First-principles data

Compound, Symmetry, Case, Functional, Remark, r2SCAN dissociative adsorption energy of CH4 (adjacent fragments) [eV]
NiTaP, No. 62, (210)-oriented surface, DFT-r2SCAN, "on (210), C next to Ta, H to Ni and Ta", -0.55